Q: What does DFT-r2SCAN give for ordered Mg₀.₇₅Cd₀.₂₅O (space group P3m1)?
A: The lowest ω_opt(Γ) (< 0 if imaginary) is 59.60 cm^-1, the average lattice thermal conductivity at 300 K is 26.20 W/m·K, the basal-plane (⊥ c) lattice thermal conductivity at T = 300 K is 35.78 W/m·K, the κph ∥ c at 300 K is 7.020 W/m·K and the mean phonon thermal conductivity κph at 300 K, excluding phonon-isotope scattering is 28.21 W/m·K.

Q: What does DFT-r2SCAN give for Hf₄NbN₅ (space group I4/m)?
A: The visible light transmittance of a 10 nm film is 35 %, the hyperbolic bandwidth is 0.00 eV and the avg. Im ε_inter for λ from 800 to 2500 nm is 41.

Task: estimate the r2SCAN+rVV10 result for Bi₆CdTe₄ (space group P3m1).
Answer: V/N 34.0 Å³/atom

Q: What does PET-OMat-S (machine-learned potential) give for In₂B₂Al₃As₇ (space group R3m) (remark: without LO-TO splitting)?
A: The highest phonon wavenumber at q = 0 (without LO–TO splitting) is 607 cm^-1.